At the HSE06 hybrid DFT level, electrons in LiDyGe [P-62m] shows a highest power factor over relaxation time (300 K) of 3.4 ×10¹⁰ W/(m K² s), a highest power factor over relaxation time (600 K) of 9.7 ×10¹⁰ W/(m K² s) and a highest power factor over relaxation time (900 K) of 14 ×10¹⁰ W/(m K² s).